Computed values

r²SCAN gives Y₉Mg₅Rh₄ [P4/mmm, #123] (remark: metallic, and in good metals electrons carry most of the heat) a B/G of 2.18, a longitudinal sound velocity of 4.37 km s⁻¹, a shear wave velocity of 2.33 km s⁻¹, a Debye sound velocity vD of 2.60 km s⁻¹, a Debye characteristic temperature of 266 K and a minimum lattice thermal conductivity of 0.59 W m⁻¹ K⁻¹.
r2SCAN+rVV10 predicts that SrIrCoB₂ [I4̄m2, #119] has a mean density of states in a window of roughly ±0.2 eV centred on EF of 0.203 states/eV per atom.
r2SCAN+rVV10 predicts that SnSbSe [R3̄m, #166] has a mean net atomic charge of Sn from Bader analysis of 0.78 e, a mean net atomic charge of Sb from Bader analysis of -0.05 e and a mean net atomic charge of Se from Bader analysis of -0.73 e.
HSE06, on the structure from r2SCAN predicts that LiGdTi₂O₆ [Cmc2₁, #36] has an ε∞ of 4.73.
r2SCAN with HSE06 band edges predicts that HfZn2 on AlN(000-1) (remark: this method failed its lab check) has an n-type SBH of 2.97 eV and a p-type SBH of 2.64 eV.
r²SCAN predicts that SrScIn [P4/nmm, #129] has a lightness (L*) of 74, a CIELAB red-green coordinate a* of -1, a b* of -3 and a chroma C* of 3.
r²SCAN gives Mo migration by the interstitial mechanism in SnO2 (rutile, charge +3, unpaired electrons: 3) (remark: At the lowest form or the saddle a carrier is only weakly bound, and spreads over much of the supercell; If the spin changes on the way, to 1 unpaired electrons, the barrier in r2SCAN could be as low as 1.38 eV; If the spin changes on the way, to 1 unpaired electrons, the barrier in HSE06 could be as low as 1.51 eV; this method missed its lab check) a migration energy along the [1 0 0] direction of 1.60 eV.
r2SCAN with HSE06 band edges gives Cd on S's site in CdBeS2 [Pna21] (site 4a at 0.05 0.6 0.66, in the growth that favours it most) (remark: further charges may be stable) a defect formation energy at mid-gap of 2.53 eV.
r2SCAN+U predicts that Ni₂CoSbO₆ [P1, #1] has a V/N of 10.4 Å3/atom.
r2SCAN+rVV10 predicts that NaSn₂As₂ [R3̄m, #166] has an exfoliation energy per unit area of 80.3 meV/Å², an exfoliation energy per atom of 224 meV/atom, a single-layer electronic density of states at the Fermi energy of 0.83 per eV per atom, a monolayer work function of 4.90 eV and an out-of-plane distance between a layer's outermost nuclei of 6.53 Å.
HSE06+SOC gives electrons as charge carriers in LiN₃ [C2/m, #12] a thermoelectric power at 600 K and a carrier density of 1e+18 cm⁻³ of -708 μV/K, a thermoelectric power at 600 K and a carrier density of 1e+19 cm⁻³ of -511 μV/K, a thermoelectric power at 600 K and a carrier density of 1e+20 cm⁻³ of -318 μV/K and a thermoelectric power at 600 K and a carrier density of 1e+21 cm⁻³ of -161 μV/K.
r2SCAN+rVV10 gives HgGa₄As₄Se [R3m, #160] a ρ_calc of 6.05 g cm⁻³, an energy relative to competing phases of 17 meV/atom and an energy of cohesion of 3.18 eV/atom.